compound & symmetry & functional & result \\
\hline
Nd$_{2}$CuGe$_{2}$O$_{8}$ & Cm & r²SCAN & m*$_{h}$,∥c 5.1 m_e; hole effective mass perpendicular to the bc plane 36 m_e; hole mass along the b-axis 50 m_e \\
Sr2VWO6 & C2/m & r2SCAN+U & m$_{h}$* (2° from c*) 0.59 m_e; hole mass along the b-axis 11 m_e; hole effective mass m$_{h}$* at 2° from [100] 43 m_e \\